Computed values

Crystal; Symmetry; System; lab value; Method; Remark; Result
TiV2O7; Pa-3; -; -; r²SCAN, harmonic; -; "ratio of the lowest phonon gap's upper edge to its lower (1 if there is no gap) by r2SCAN 1.07; zero-point energy by r2SCAN 73.4 meV per atom; vibrational entropy at 298 K by r2SCAN 205 J/(mol K)"
RbCeFeS3; Cmcm; -; -; r²SCAN+rVV10; -; "energy above hull 44 meV/atom; cohesive energy 4.80 eV/atom; states at Fermi level 0.19 per eV per atom; unenhanced Sommerfeld coefficient 2.76 mJ/(mol K²); density 3.97 g/cm³"
chromium titanium aluminum carbide (TiCr2AlC2); P6_3/mmc; [11-20]–[0001] shear strain: +2.25%; -; PBEsol+DMFT; -; electronic heat capacity coefficient γ 17.988 mJ/(mol K²)
Ag2GaBSe4; I-4; -; -; r²SCAN; -; "vibrational entropy (50 K) 53.6 J/(mol K); vibrational entropy (100 K) 122.4 J/(mol K); vibrational entropy (200 K) 224.8 J/(mol K); vibrational entropy (298 K) 295.2 J/(mol K); vibrational entropy (600 K) 427.2 J/(mol K); vibrational entropy (1000 K) 527.2 J/(mol K)"
Pd2Pt5Zn; I4/mmm; -; -; r²SCAN; -; "energy above hull 0.0 meV/atom; cohesive energy 4.98 eV/atom; states at Fermi level 0.83 per eV per atom; unenhanced Sommerfeld coefficient 15.68 mJ/(mol K²); density 17.45 g/cm³; formation energy with spin-orbit coupling -0.207 eV/atom"
BaAgP; P-6m2; -; -; GGA-PBEsol; -; entropy at 298.15 K 119.97 J/(mol K)
V2Ru; I4/mmm; -; -; PET-OMAD-S (machine-learned potential); -; entropy at 298.15 K 76.14 J/(mol K)
Mo3Rh; Pm-3n; -; -; GGA-PBEsol; -; "lowest optical phonon at the zone centre (negative if imaginary) 102.9 cm⁻¹; mean linear thermal expansion coefficient at 300 K 7.038 10⁻⁶/K; mean Grüneisen parameter at 300 K 2.225; heat capacity at constant pressure at 300 K 99.28 J/(mol K); entropy at 298.15 K 138.48 J/(mol K)"
Y2MgZn6; P-3m1; -; -; r²SCAN; -; "energy above hull 79 meV/atom; cohesive energy 2.38 eV/atom; states at Fermi level 0.66 per eV per atom; unenhanced Sommerfeld coefficient 13.95 mJ/(mol K²); density 5.88 g/cm³"
SrPd6Pt6; Immm; -; -; r²SCAN; -; "energy above hull 43 meV/atom; cohesive energy 4.90 eV/atom; states at Fermi level 1.15 per eV per atom; unenhanced Sommerfeld coefficient 35.4 mJ/(mol K²); density 14.39 g/cm³; formation energy with spin-orbit coupling -0.243 eV/atom"
Sr4FeNbO8; Cmmm; -; -; r²SCAN+U; -; "isochoric heat capacity (50 K) 63 J/(mol K); isochoric heat capacity (100 K) 151 J/(mol K); isochoric heat capacity (200 K) 248 J/(mol K); isochoric heat capacity (298 K) 290 J/(mol K); isochoric heat capacity (600 K) 332 J/(mol K); isochoric heat capacity (1000 K) 343 J/(mol K)"
VNb2; I4/mmm; in the unit cell of VW2; -; PBEsol+DMFT; -; electronic heat capacity coefficient γ 12.450 mJ/(mol K²)
osmium monoboride (OsB); P-6m2; -; -; GGA-PBEsol; -; "lowest optical phonon at the zone centre (negative if imaginary) 586.8 cm⁻¹; mean linear thermal expansion coefficient at 300 K 4.305 10⁻⁶/K; thermal expansion coefficient across the c axis at 300 K 4.448 10⁻⁶/K; thermal expansion coefficient along the c axis at 300 K 4.017 10⁻⁶/K; mean Grüneisen parameter at 300 K 1.660; heat capacity at constant pressure at 300 K 36.98 J/(mol K)"
Y2Pd4Ga3Ge; P-4m2; -; -; r²SCAN; -; "energy above hull 56 meV/atom; cohesive energy 4.52 eV/atom; states at Fermi level 0.47 per eV per atom; unenhanced Sommerfeld coefficient 11.1 mJ/(mol K²); density 8.05 g/cm³"
Na4Al3Ge3O12I sodalite; -; -; -; r²SCAN; -; "vibrational entropy (50 K) 51 J/(mol K); vibrational entropy (100 K) 150 J/(mol K); vibrational entropy (200 K) 336 J/(mol K); vibrational entropy (298 K) 488 J/(mol K); vibrational entropy (600 K) 821 J/(mol K); vibrational entropy (1000 K) 1095 J/(mol K)"
NiSn with Co on 1 of 10 Ni sites and Al on 2 of 10 Sn sites; -; -; -; r²SCAN; it fails the test of stability; "volume change on forming from the elements -8.39 %; heat of formation -0.224 eV/atom; energy above competing phases 0.11 eV/atom"
Ra4Ni3CoS8; Amm2; -; -; r²SCAN; -; "energy above hull 22 meV/atom; cohesive energy 4.37 eV/atom; states at Fermi level 0.26 per eV per atom; unenhanced Sommerfeld coefficient 9.9 mJ/(mol K²); density 6.05 g/cm³; formation energy with spin-orbit coupling -1.360 eV/atom"
Fe3InGe2; P6/mmm; -; -; r²SCAN; -; "energy above hull 58 meV/atom; cohesive energy 4.02 eV/atom; states at Fermi level 0.35 per eV per atom; unenhanced Sommerfeld coefficient 4.92 mJ/(mol K²); density 7.61 g/cm³"
VSn2S3Se3; R3; -; -; PBEsol+DMFT; -; electronic heat capacity coefficient γ 9.414 mJ/(mol K²)
Sc3RhC4; C2/m; -; -; r²SCAN; -; "energy above hull 0.0 meV/atom; cohesive energy 6.62 eV/atom; states at Fermi level 0.19 per eV per atom; unenhanced Sommerfeld coefficient 3.52 mJ/(mol K²); density 5.12 g/cm³"
BeAl2O4; R-3; -; BeAl2O4 (Pnma): heat capacity = 25.4 cal/(mol K) (273 to 373 K, mean over range); r²SCAN, quasi-harmonic to first order, at constant pressure, with the electrons' part, if any; -; heat capacity at constant pressure at 300 K by r2SCAN 105.7 J/(mol K)
BaPtSi; P2_13; -; -; r²SCAN; -; "specific heat at 300 K 0.197 J/(g K); electrons part of heat capacity 0.6 J/(mol K)"
ZrPd15In4; P4/mmm; -; -; r²SCAN; -; "energy above hull 19 meV/atom; cohesive energy 4.40 eV/atom; states at Fermi level 0.59 per eV per atom; unenhanced Sommerfeld coefficient 27.6 mJ/(mol K²); density 11.14 g/cm³"
SrLaPt2Zn2; P-3m1; -; -; r²SCAN; -; "energy above hull 7 meV/atom; cohesive energy 4.21 eV/atom; states at Fermi level 0.72 per eV per atom; unenhanced Sommerfeld coefficient 10.20 mJ/(mol K²); density 8.97 g/cm³; formation energy with spin-orbit coupling -0.844 eV/atom"